{"compound": "SbScSe2Te", "space_group": "R3m", "method": "PET-OMat-S+D3(BJ) (machine-learned potential)", "cell volume V (hexagonal axes, Z = 3) [Å³]": 393.3, "volume per atom [Å³]": 26.22}
{"compound": "MnP2Rb2S6", "space_group": "P2_1/c", "method": "HSE", "cell volume V [Å³]": 600.0, "number of atoms in the cell": 22, "volume per atom [Å³]": 27.27}
{"compound": "VCo2Zn", "space_group": "P4/mmm", "method": "GGA-PBEsol", "cell volume V [Å³]": 45.35, "number of formula units Z": 1, "volume per atom [Å³]": 11.34}
{"compound": "CuLa2LiO2Se2", "space_group": "P-4m2", "method": "r²SCAN", "cell volume V (Z = 1) [Å³]": 147.4}
{"compound": "MgZr3", "space_group": "Fmmm", "method": "SevenNet-0 (machine-learned potential)", "cell volume V (Z = 4) [Å³]": 361.1}
{"compound": "BGa3Ti2", "space_group": "Imm2", "method": "PET-OMat-S (machine-learned potential)", "cell volume V [Å³]": 173.2, "number of formula units Z": 2}
{"compound": "In2Pt8Sb", "space_group": "P4/mmm", "method": "r²SCAN", "cell volume V [Å³]": 187.3, "number of atoms in the cell": 11}
{"compound": "Ge2MnO6Re", "space_group": "Fm-3m", "method": "GGA-PBEsol", "remark": "doubtful", "cell volume V (Z = 4) [Å³]": 447.2}
{"compound": "CoNiSi4", "space_group": "C2/m", "method": "PET-OMat-S (machine-learned potential)", "cell volume V (24 atoms) [Å³]": 310.7}
{"compound": "beryllium hydride (BeH2)", "space_group": "Ibam", "method": "r²SCAN", "cell volume V (Z = 4) [Å³]": 129.2}
{"compound": "AsCdMn2N", "space_group": "Cmcm", "method": "r²SCAN", "remark": "doubtful: it relaxed to a cell whose proportions differ from the given one's by over 8%", "cell volume V [Å³]": 316.8, "number of atoms in the cell": 20}
{"compound": "GaAl3SbAs3", "space_group": "Pmm2", "method": "HSE", "cell volume V (8 atoms) [Å³]": 195.0, "volume per atom [Å³]": 24.37}
{"compound": "Ge2PtSr2Zn", "space_group": "Pmmn", "method": "r2SCAN+rVV10", "cell volume V (Z = 2) [Å³]": 288.6}
{"compound": "CsP2RbZn2", "space_group": "P-3m1", "method": "HSE", "cell volume V (6 atoms) [Å³]": 165.9, "volume per atom [Å³]": 27.66}
{"compound": "PrSbTe", "space_group": "P4/nmm", "method": "r2SCAN+rVV10", "cell volume V (6 atoms) [Å³]": 181.4}
{"compound": "AuPSr2", "space_group": "R3m", "method": "r²SCAN", "cell volume V (hexagonal axes) [Å³]": 382.3, "number of formula units Z": 3}
{"compound": "Li2MgCl4", "space_group": "Cmmm", "method": "r²SCAN", "cell volume V (14 atoms) [Å³]": 274.0}
{"compound": "BaNi3", "space_group": "R-3m", "method": "DFT-LDA", "cell volume V (hexagonal axes) [Å³]": 215.6, "number of formula units Z": 3}
{"compound": "MgZn2O3", "space_group": "Fmmm", "method": "MACE-MPA-0 (machine-learned potential)", "cell volume V [Å³]": 240.8, "number of formula units Z": 4, "volume per atom [Å³]": 10.03}
{"compound": "AuNi5Pt4", "space_group": "P4/mmm", "method": "r²SCAN", "cell volume V [Å³]": 133.0, "number of formula units Z": 1}
{"compound": "SnTe", "space_group": "P21/m", "method": "r2SCAN+rVV10", "remark": "doubtful", "cell volume V (4 atoms) [Å³]": 126.6}
{"compound": "Ba2PtBi2", "space_group": "Imm2", "method": "r²SCAN", "cell volume V [Å³]": 359.2, "number of formula units Z": 2}
{"compound": "Ru3Tc", "space_group": "P6_3/mmc", "method": "r²SCAN", "cell volume V (8 atoms) [Å³]": 109.1}
{"compound": "Cd4SSe6Te3Zn6", "space_group": "Pm", "method": "PET-OMat-S (machine-learned potential)", "cell volume V [Å³]": 548.5, "number of formula units Z": 1}
{"compound": "AgCd2Ge2Li3Se6Te2", "space_group": "P1", "method": "PET-OMat-S (machine-learned potential)", "cell volume V (Z = 1) [Å³]": 436.2}
{"compound": "HfNb3O8", "space_group": "I-42m", "method": "GGA-PBE", "cell volume V [Å³]": 262.7, "number of atoms in the cell": 24}
{"compound": "LiO4VY", "space_group": "Pnma", "method": "r2SCAN+U", "cell volume V (28 atoms) [Å³]": 358.4}
{"compound": "Cu2GaMg", "space_group": "Fm-3m", "method": "DFT-LDA", "cell volume V (Z = 4) [Å³]": 209.5}
{"compound": "MgCdZn2Te4", "space_group": "I-42m", "method": "r²SCAN", "cell volume V (16 atoms) [Å³]": 503.2}
{"compound": "AuIrS2", "space_group": "R-3m", "method": "PET-OMat-S (machine-learned potential)", "cell volume V (hexagonal axes, 12 atoms) [Å³]": 235.7}
{"compound": "CdLiNaSiTe4", "space_group": "I-4", "method": "HSE06+D3", "cell volume V [Å³]": 480.6, "number of atoms in the cell": 16, "volume per atom [Å³]": 30.04}
{"compound": "Al3AsGaSb3", "space_group": "Amm2", "method": "PET-OMat-S (machine-learned potential)", "cell volume V (16 atoms) [Å³]": 457.7}